Calculations on Ga₃Zr in Pm3̄m with DFT (r2SCAN) yield a L* (CIELAB colour) of 79, a colour parameter a* of 5, a b* (CIELAB color) of -3 and a CIELAB chroma C* of 5.

Calculations on lanthanum titanium trioxide in P3m1 with DFT-PBEsol yield a magnetization M of 0.2 μB per atom. Experiment gives LaTiO3 (phase not stated) a saturation moment per atom of 0.0014 μB (4.2 K, weak ferromagnet).

With r2SCAN+rVV10 with HSE06 band edges, we obtain for the hydrogen interstitial in TaAg₃S₄ in P4̄3m (remark: further charges may be stable) a no-phonon line energy for hole trapping by the defect in charge state -1 of 1.40 eV, a relaxation energy E_rel (hole capture, initial charge -1) of 0.19 eV, a mean phonon energy of the q → q + 1 hole-capture transition with q = -1 of 89 meV, a classical barrier ΔE_b for non-radiative hole capture in the -1 charge state of 1.96 eV, a peak photon energy emitted if hole capture by the -1 charge state is radiative of 1.21 eV and a 300 K emission peak width (FWHM) for capture of a VBM hole by the -1 charge state of 0.31 eV.

With DFT (r2SCAN), we obtain for tetragonal barium tungstate an E above hull of 0.0 meV per atom, a cohesive energy (E_coh) of 6.44 eV per atom, a mass density of 6.33 g/cm³ and an energy of formation including the spin-orbit interaction of -2.867 eV per atom. When it is measured, the density is 6.4 g/cm³ (tetragonal) and the formation enthalpy is -1703 kJ/mol (298 K).

Calculations on the (111) face of Al₇Mg in Fm3̄m (4 Al termination above MgAl₃) with DFT (r2SCAN) yield an E_vac − E_F of 4.1 eV.

Calculations on Sn₂Ga₃CuCa₃ in P6̄2m with DFT (r2SCAN) (remark: metallic, and in good metals electrons carry most of the heat) yield a ratio of bulk modulus to shear modulus of 1.55, a longitudinal wave velocity of 4.41 km s⁻¹, a sound velocity v_T (shear mode) of 2.60 km s⁻¹, a Debye sound velocity v_D of 2.88 km s⁻¹, a Debye temperature (Θ_D) of 303 K and a glass limit of κ_lat of 0.67 W/(m·K).

Calculations on In₂VTi₃N₂ in P3m1 with r2SCAN + SOC yield a local orbital moment on V with [0.50 1 0.07] as the spin quantisation axis of -0.015 Bohr magnetons.

With DFT (r2SCAN), we obtain for Pt₅Ni in P6̄2m a number of 3d electrons per nickel atom in filled states of 8.7, a centre of gravity of the occupied Ni 3d states with respect to the Fermi energy of -2.06 eV, a number of 5d electrons per platinum atom in filled states of 9.0 and a centre of gravity of the occupied Pt 5d states with respect to the Fermi energy of -3.42 eV.